With r2SCAN, we obtain for Sc4Ru2CuSn (R-3m) a (ρλ)_max (worst transport axis) of 16.5 ×10⁻¹⁶ Ω m².

Calculations on Au2 Ca5 Zn1 (I4/mcm) with r2SCAN yield an unscreened free-carrier plasma energy ħω_p of 3.16 eV, a minimum Drude plasma frequency over polarization directions of 3.00 eV, a lowest plasmon energy of 10.45 eV, a plasmonic quality factor −ε1/ε2 at 633 nm of 1.1, a solar absorptivity of the opaque material of 28 % and a visible light transmittance of a 10 nm film of 44 %.

Calculations on Y4As3Sb (Cmmm) with PBEsol yield a minimum optical phonon frequency ω_min at the Γ point (imaginary modes negative) of 84.10 cm⁻¹.

Calculations on Na1 Nd1 Se2 (R-3m) (evaluated at temperature T = 300 K) with r²SCAN+rVV10 yield a lattice contribution to the thermal conductivity along a within one grain of size 100 nm of 3.6 W m-1 K-1, an intragranular κ_lat along the b axis (grain size 100 nm) of 3.6 W m-1 K-1 and a c-axis lattice thermal conductivity of a single 100 nm grain of 1.1 W m-1 K-1.

Calculations on In2Ga2AsPSb2 (P2) (1 + 1 superlattice) with SevenNet-0 (machine-learned potential) yield a S-wave velocity of the polycrystalline material of 1.772 km/s and a ΘD (elastic) of 192.8 K.

With r²SCAN with spin–orbit coupling, we obtain for Au2 Mn1 Pd5 (Pbam) a magnetic anisotropy constant K of 0.45 MJ/m³ and an E_MCA of 0.35 meV per magnetic atom.

Calculations on Ba3 O1 Sn1 (Imma) with r²SCAN+rVV10 yield a solar absorptivity of the opaque material of 62 %, a visible light transmittance of a 10 nm film of 38 %, a spectral width of the indefinite-permittivity range of 0.00 eV and an avg. Im ε_inter for λ from 800 to 2500 nm of 11.

Calculations on HfIr2Cu (P4/mmm) with r2SCAN yield an average Bader charge of Hf of 1.84 e, an average Bader charge of Ir of -0.95 e and an average Bader charge of Cu of 0.06 e.

Calculations on double perovskite barium zinc tungstate (temperature: 300, mass of: Zn, mass: 24.3) with Boltzmann equation in r²SCAN, with Zn's mass set to 24.3 yield an off-diagonal share of the phonon thermal conductivity at 300 K from r2SCAN Boltzmann transport with one atomic species assigned a different mass of 8.00 %, a 4-phonon to total scattering rate ratio τ_4ph⁻¹/τ_tot⁻¹ for heat-carrying modes with one element's mass rescaled (phonon BTE, r2SCAN, 300 K) of 8.0 %, a phonon mean free path at 50% cumulative lattice thermal conductivity at 300 K (BTE, r2SCAN, one element's mass changed) of 21.0 nm, a κph,a (300 K, r2SCAN BTE, modified mass for one atomic species) of 5.08 W m-1 K-1, a κL along b at 300 K (r2SCAN, phonon BTE, modified mass for one element) of 5.08 W m-1 K-1 and a r²SCAN Boltzmann transport lattice thermal conductivity κ_lat along c at 300 K with an artificial mass for one element of 5.08 W m-1 K-1.

With r2SCAN, we obtain for In4 Ir1 Pd3 (P4/mmm) an ε2^inter(3 eV) of 9.8 and an ε2^inter(5 eV) of 8.0.

Calculations on Ge1 Hf1 Mg2 O6 (R3) (+3.6% uniaxial strain parallel to [0001]) with HSE06 yield a lattice constant a of 5.093 angstrom, a lattice parameter c of 14.32 angstrom, a crystallographic density Dx of 6.130 g cm⁻³, an average nearest-neighbor distance of 1.959 angstrom, a smallest first-neighbour distance of oxygen of 1.865 angstrom and a maximum first-shell O–neighbour separation r_max of 2.235 angstrom.

Calculations on As2 Sc1 Ti2 Zr1 (I4mm) with r2SCAN (remark: metallic, and in good metals electrons carry most of the heat) yield a B/G of 1.61, a longitudinal wave velocity of 6.26 km/s, a sound velocity vT (shear mode) of 3.65 km/s, an average sound speed v_avg of 4.05 km/s, a Debye temperature of 462 K and a κ_min of 1.1 W m-1 K-1.